First-principles data

strontium cobalt gallium carbide Sr2Co2GaC (Immm, No. 71) / r²SCAN / resistivity times mean free path along worst axis: 226 ×10⁻¹⁶ Ω m²
Ni5AsSe2 (I4/mmm, No. 139) / r2SCAN+rVV10 / resistivity times mean free path along worst axis: 61.0 ×10⁻¹⁶ Ω m² / spin polarisation of current: 40 %
Fe2C (Pnnm) / r²SCAN / resistivity times mean free path along worst axis: 13.5 ×10⁻¹⁶ Ω m² / spin polarisation of current: -13 %
Ca2Co2As2N (C2/m, No. 12) / r²SCAN / resistivity times mean free path along worst axis: 51.6 ×10⁻¹⁶ Ω m²
magnesium rhodium iridium boride Mg2Rh3Ir3B4 (Pm, No. 6) / r²SCAN / resistivity times mean free path along worst axis: 23.7 ×10⁻¹⁶ Ω m²
Gd3N2S (P-3m1, No. 164) / r²SCAN / resistivity times mean free path along worst axis: 103 ×10⁻¹⁶ Ω m² / spin polarisation of current: 12 %
intermetallic Mg9Ag11Al4 (Cmmm, No. 65) / r²SCAN / resistivity times mean free path along worst axis: 20.1 ×10⁻¹⁶ Ω m²
Sr2Pt2Ge (C2/c) / r²SCAN / resistivity times mean free path along worst axis: 48.9 ×10⁻¹⁶ Ω m²
intermetallic Y2NiZn (Amm2, No. 38) / r²SCAN / resistivity times mean free path along worst axis: 21.4 ×10⁻¹⁶ Ω m²
intermetallic Y2NiAuAl4 (Amm2, No. 38) / r²SCAN / resistivity times mean free path along worst axis: 42.5 ×10⁻¹⁶ Ω m²
CaNiAl (Pbcm) / r²SCAN / resistivity times mean free path along worst axis: 41.8 ×10⁻¹⁶ Ω m²
intermetallic LaNi4Zn (Cmmm, No. 65) / r²SCAN / resistivity times mean free path along worst axis: 13.1 ×10⁻¹⁶ Ω m²
LaMg2PtSn (I4mm) / r²SCAN / resistivity times mean free path along worst axis: 18.6 ×10⁻¹⁶ Ω m²
SrAu2ZnIn (I-4m2) / r²SCAN / resistivity times mean free path along worst axis: 17.8 ×10⁻¹⁶ Ω m²
intermetallic Hf3Cu2Al3 (Cmcm, No. 63) / r²SCAN / resistivity times mean free path along worst axis: 21.0 ×10⁻¹⁶ Ω m²
Ca2ZnSn (Amm2) / r²SCAN / resistivity times mean free path along worst axis: 35.2 ×10⁻¹⁶ Ω m²